Sr3Cu4Zn2 [C2/m] | r²SCAN | electric field gradient Vzz at Zn: 6.43 ×10²¹ V/m² | EFG asymmetry (Zn): 0.39 | size of the Zn NMR quadrupolar coupling CQ: 19.0 MHz | highest pure quadrupole resonance frequency of zinc: 5.53 MHz
Sr2PtTiO6 [I4/m] | r²SCAN+SOC (remark: The undoped crystal's own electrons and holes change the coefficient by 10 μV/K or more up to 10¹⁸ per cm³ at 900 K, and the second set's often at heavier doping and lower temperature too. Those values hang on the gap, and on giving electrons and holes the same relaxation time. r2SCAN usually makes a gap too narrow. HSE06 gives these bands a gap of 2.48 eV) | intrinsic a-axis conductivity normalised by the relaxation time τ at 600 K: 0.00015 ×10¹⁸ per Ω m s | intrinsic a-axis conductivity normalised by the relaxation time τ at 900 K: 0.015 ×10¹⁸ per Ω m s | undoped electrical conductivity over relaxation time along the c axis at 600 K: 4.1e-05 ×10¹⁸ per Ω m s | undoped electrical conductivity over relaxation time along the c axis at 900 K: 0.0065 ×10¹⁸ per Ω m s